Formula & Symmetry & Theory & Result \\
\hline
MoP$_2$O$_7$ & P2$_1$ & r2SCAN+U & unit-cell volume (20 atoms) 276.2 Å³; volume per atom 13.81 Å³ \\
NbSrRbS$_4$ & P2$_1$/m & r2SCAN+rVV10 & unit-cell volume (Z = 2) 409.6 Å³ \\
ErRbTe$_2$ & R$\bar{3}$m & HSE06 & unit-cell volume (hexagonal axes) 446.2 Å³; number of atoms in the cell 12 \\
Ga$_2$Rh & I4/mcm & MS-B86bl & unit-cell volume (Z = 4) 193.0 Å³; volume per atom 16.09 Å³ \\
Ga$_2$BeSiP$_4$ & I$\bar{4}$ & r2SCAN+rVV10 & unit-cell volume 291.8 Å³; number of formula units Z 2 \\
Pd$_5$Mo & P$\bar{6}$2m & HISS & unit-cell volume (Z = 1) 87.88 Å³ \\
GeC2N4 & Pn-3m & HSE06 & unit-cell volume (Z = 2) 321.1 Å³ \\
NaMgSb & P63mc & r²SCAN & unit-cell volume (6 atoms) 154.7 Å³ \\
PtIrNiNb & Pmmm & MS-B86bl & unit-cell volume (4 atoms) 56.48 Å³ \\
GaInS$_2$ & P3m1 & LDA & unit-cell volume (16 atoms) 366.3 Å³ \\
CaSnSe2 & P4/mmm & HSE06 & unit-cell volume 107.2 Å³; number of atoms in the cell 4 \\
Al$_3$InSb$_3$As & P1 & PET-OMat-S (machine-learned potential) & unit-cell volume 478.4 Å³; number of atoms in the cell 16; volume per atom 29.90 Å³ \\
1T-titanium(IV) selenide & - & r2SCAN+rVV10 & unit-cell volume 66.36 Å³; number of atoms in the cell 3 \\
Pb$_2$Cd$_2$CuAu & F222 & PET-OMAD-S (machine-learned potential) & unit-cell volume 523.7 Å³; number of formula units Z 4; volume per atom 21.82 Å³ \\
Ga$_2$PtO$_5$ & C2/c & HSE06 & unit-cell volume 329.0 Å³; number of formula units Z 4 \\
rocksalt tin monoarsenide & - & PET-OMAD-S (machine-learned potential) & unit-cell volume (Z = 4) 186.2 Å³ \\
In5GaAs2Sb4 & C2 & PBEsol & unit-cell volume (24 atoms) 751.2 Å³ \\
Al$_3$In$_2$Sb$_5$ & R3m & PET-OMat-S (machine-learned potential) & unit-cell volume (hexagonal axes) 979.3 Å³; number of formula units Z 3; volume per atom 32.64 Å³ \\
TaRuSr$_2$O$_6$ & P4/mmm & AM05 & unit-cell volume 126.0 Å³; number of formula units Z 1 \\
Mo$_2$Ti & Fmmm & MACE-MPA-0 (machine-learned potential) & unit-cell volume 190.0 Å³; number of formula units Z 4 \\
BePdH & P4/mmm & r²SCAN & unit-cell volume (Z = 1) 26.28 Å³ \\
Zr$_4$As$_5$P$_3$ & Pm & PET-OMat-S (machine-learned potential) & unit-cell volume 220.5 Å³; number of formula units Z 1 \\
Mo12Pt2AgAl & P2/m & EAM (force field) & unit-cell volume 260.2 Å³; number of formula units Z 1; volume per atom 16.26 Å³ \\
La4Cu6MnS10 & P-1 & B3LYP & unit-cell volume 432.8 Å³; number of atoms in the cell 21; volume per atom 20.61 Å³ \\